DFT results

We ran r2SCAN+U on K6Co2O5 (P42/mnm, no. 136) and found that its unit cell volume (Z = 2) is 510.6 Å³. We ran HSE03 on Co2PdSn4 (R-3m, no. 166) and found that its unit cell volume (hexagonal axes, 21 atoms) is 391.6 Å³. We ran GGA-PBEsol on rock-salt SnTe and found that its unit cell volume is 247.6 Å³ and its number of formula units Z is 4. We ran GGA-PBEsol on NaBaNiGa (Cmcm, no. 63) and found that its unit cell volume (16 atoms) is 467.0 Å³ and its volume per atom is 29.19 Å³. When InAl3P3As (P3m1, no. 156) is calculated with r²SCAN, the unit cell volume (8 atoms) is 178.9 Å³. We ran r²SCAN on AuSi2 (Pbca, no. 61) and found that its unit cell volume (24 atoms) is 419.1 Å³. When Cr3Si-type Nb3Rh is calculated with HSE12s, the unit cell volume is 133.1 Å³ and the number of formula units Z is 2. We ran HSE06 on Mg2WN3 (C2/c, no. 15) and found that its unit cell volume is 281.7 Å³ and its number of atoms in the cell is 24. We ran r²SCAN on FeNi3Ge4 (R3, no. 146) and found that its unit cell volume (hexagonal axes, Z = 3) is 304.8 Å³. We ran PET-OMat-S (machine-learned potential) on AlB2-type VB2 (P6/mmm, no. 191) and found that its unit cell volume (Z = 1) is 23.60 Å³. When CaIrO3-type MgGeO3 is calculated with HSE06, the unit cell volume is 181.1 Å³ and the number of atoms in the cell is 20. When In3AsSb2 (I-4m2, no. 119) is calculated with PET-OMat-S (machine-learned potential), the unit cell volume is 409.8 Å³ and the number of atoms in the cell is 12. We ran WC on ScAlTa2O8 (Cmmm) and found that its unit cell volume is 264.9 Å³ and its number of formula units Z is 2. We ran rev-vdW-DF2 on ε-Cu3Sn (Cmcm, no. 63) and found that its unit cell volume is 1150 Å³ and its number of atoms in the cell is 80. We ran SevenNet-l3i5 (machine-learned potential) on hexagonal close-packed Ni and found that its unit cell volume (2 atoms) is 21.64 Å³. When C2N2 (Pbca, no. 61) is calculated with HSE06+D3, the unit cell volume is 278.0 Å³ and the number of formula units Z is 4. When Nb3WNi2Al6 (R3m, no. 160) is calculated with r²SCAN, the unit cell volume (hexagonal axes) is 521.7 Å³ and the number of atoms in the cell is 36. We ran SevenNet-l3i5 (machine-learned potential) on Au6SbAsS6 (R3) and found that its unit cell volume (hexagonal axes) is 993.0 Å³, its number of formula units Z is 3 and its volume per atom is 23.64 Å³. We ran SCAN on rock-salt TaC (Fm-3m, no. 225) and found that its unit cell volume is 87.87 Å³ and its number of formula units Z is 4. When ScTiPt2 (Pmmn, no. 59) is calculated with r²SCAN, the unit cell volume is 413.8 Å³ and the number of atoms in the cell is 24. We ran WC on SrSi2 (P4132, no. 213) and found that its unit cell volume (12 atoms) is 275.4 Å³. When NaMg2InSe4 (R-3m, no. 166) is calculated with r2SCAN+rVV10, the unit cell volume (hexagonal axes) is 596.2 Å³ and the number of atoms in the cell is 24. We ran SevenNet-l3i5 (machine-learned potential) on Na2BeGeP2 (P3m1, no. 156) and found that its unit cell volume (6 atoms) is 117.9 Å³ and its volume per atom is 19.64 Å³. When HfCo5 (P63mc, no. 186) is calculated with r²SCAN, the unit cell volume is 148.9 Å³ and the number of atoms in the cell is 12.